r2SCAN+U run on triclinic Fe₄(OH)₁₂·H₂O [P1] finished: energy above hull (E_hull) = 42 meV per atom, ρ = 3.27 g cm⁻³
r2SCAN+U run on ZnNiF4 [P-1] finished: energy above hull (E_hull) = 93 meV per atom, ρ = 4.92 g cm⁻³
r2SCAN+U run on monoclinic KFeGaF₆ [C2/c] finished: energy above hull (E_hull) = 14 meV per atom, ρ = 3.33 g cm⁻³
DFT-r2SCAN run on rhombohedral HoZnPO [R-3m] (remark: 4f levels left out) finished: energy above hull (E_hull) = 0.0 meV per atom, ρ = 7.13 g cm⁻³
DFT-r2SCAN run on monoclinic LaGaGe₂O₇ [P2₁/c] finished: energy above hull (E_hull) = 4 meV per atom, cohesion energy = 5.51 eV per atom, ρ = 5.50 g cm⁻³
r2SCAN+U run on monoclinic SrCa₃Cu₂O₆ [Cm] finished: energy above hull (E_hull) = 12 meV per atom, ρ = 4.60 g cm⁻³
r2SCAN+U run on monoclinic Sr₃CoPtO₆ [C2/c] finished: energy above hull (E_hull) = 0.0 meV per atom, ρ = 6.80 g cm⁻³, energy of formation including the spin-orbit interaction = -2.266 eV per atom
r2SCAN+U+rVV10 run on Rb3FeBr5 [Ibam] finished: energy above hull (E_hull) = 2 meV per atom, ρ = 3.86 g cm⁻³